Tl₂SiOF₄ (space group P4/mbm, #127); r2SCAN; unit cell volume (16 atoms) 252.8 Å³; volume per atom 15.80 Å³
SnSi₃Ge₄ (space group I4̄2m, #121); GFN1-xTB (tight binding); unit cell volume 384.8 Å³; number of formula units Z 2; volume per atom 24.05 Å³
SnS (space group Pm-3m); WC; unit cell volume 41.87 Å³; number of atoms in the cell 2
Tl₃Mn₂SnF₉ (space group P3̄m1, #164); r2SCAN+U; unit cell volume (15 atoms) 252.6 Å³
AlB (space group R-3m); PET-OMat-S (machine-learned potential); unit cell volume (hexagonal axes, 12 atoms) 129.2 Å³
Ti₃SnO₈ (space group Immm, #71); MACE-MPA-0 (machine-learned potential); unit cell volume 267.8 Å³; number of formula units Z 2
CaCuZnGe2 (space group I-4m2); r2SCAN; unit cell volume (Z = 2) 180.2 Å³; volume per atom 18.02 Å³
BeHfTe (space group Cmcm, #63); r2SCAN; unit cell volume (Z = 4) 248.9 Å³
AgMg₂AlO₄ (space group I4̄2m, #121); HSE06; unit cell volume 195.2 Å³; number of formula units Z 2
ordered PbSi₁.₅Ge₂.₅ (space group R3m, #160); r2SCAN; unit cell volume (hexagonal axes) 754.7 Å³; number of atoms in the cell 30
Ir₃Se₈ (space group R3̄, #148); r2SCAN; unit cell volume (hexagonal axes) 653.4 Å³; number of formula units Z 3
L21 Co₂TiAl; LAK; unit cell volume 207.4 Å³; number of atoms in the cell 16; volume per atom 12.96 Å³
Fe₂PdPt₆ (space group C2/m, #12); PBEsol; unit cell volume 258.2 Å³; number of formula units Z 2
NiZnAl₄ (space group I4₁/amd, #141); PBEsol; unit cell volume 382.5 Å³; number of atoms in the cell 24
GaBP₂ (space group P3m1, #156); r2SCAN; unit cell volume 63.04 Å³; number of formula units Z 1
ordered Cd₀.₇₅Zn₀.₂₅S₀.₅Te₀.₅ (space group Cmm2, #35); PBEsol; unit cell volume 441.5 Å³; number of atoms in the cell 16; volume per atom 27.59 Å³